Calculated properties

ensemble Monte Carlo (on r²SCAN's valleys corrected by HSE06) gives PbZrO4 (P2/c, monoclinic) (bands: hse06, direction: fastest, kelvin: 300, field: 100, length: 50) an electron mobility along the field by Monte Carlo of 98 cm²/(V s).